r2SCAN+rVV10 on a learned potential's paths run on Zr2TaS6 [C2/m], S migration by the vacancy mechanism, path: the easiest finished: migration energy barrier = 1.21 eV
r²SCAN run on WSe2, Co migration by the interstitial mechanism, bulk 2H, charge +1, unpaired electrons: 2 (remark: this method missed its lab check) finished: (0 0 1) in-plane migration barrier = 0.59 eV
HSE06 run on 4H-SiC, V_C-mediated B_C diffusion, q=-1 (remark: this method missed its lab check) finished: (0 0 1) in-plane migration barrier = 4.17 eV
HSE06 run on polar orthorhombic HfO2, W_i diffusion, q=+2 finished: energy barrier for migration along [1 0 0] = 3.00 eV
r²SCAN run on fluorite-type CaF2, P_i diffusion, q=+5 (remark: 7 of the search's elastic bands or relaxations gave no result, which could hide a lower path; In r2SCAN a form with the displaced host atom further from the guest, or the host further rearranged, lies up to 0.1 eV below the lowest compact form; In r2SCAN the search met a form with two or more host atoms on other elements' sites, 2.6 eV under the path's top) finished: migration barrier for 3D diffusion = 2.88 eV
r2SCAN on a learned potential's paths run on orthorhombic ZnGeN2 [Pna21], Zn migration by the interstitial mechanism, charge: 2, path: the easiest finished: migration energy barrier = 0.16 eV
r²SCAN run on zinc blende BAs, Zn_i diffusion, q=+2 finished: migration barrier for 3D diffusion = 1.44 eV